DFT results

rev-vdW-DF2 predicts that PdTe4 (space group C2/m, No. 12) has a ΔE_f of -0.1 eV atom⁻¹.
r2SCAN gives La2Pd5Ge (space group I4mm) an unsigned quadrupole coupling constant (QCC) of Ge of 23.0 MHz and a highest NQR transition frequency for Ge of 3.83 MHz.
r²SCAN+rVV10 predicts that a film of SiO2 (001) [P41212] on cubic PbF2 (111) has a shortest nearest-neighbor distance across the interface of 1.60 Å.
r²SCAN+U gives BaFe3(CO3)4 (space group R3, No. 146) a Ba 5p orbital occupancy per atom of 5.9, an occupied Ba 5p band center relative to the valence band maximum of -11.65 eV, a Fe 3d orbital occupancy per atom of 6.2, an occupied Fe 3d band center relative to the valence band maximum of -3.33 eV, a C 2p orbital occupancy per atom of 1.4 and an occupied C 2p band center relative to the valence band maximum of -7.55 eV.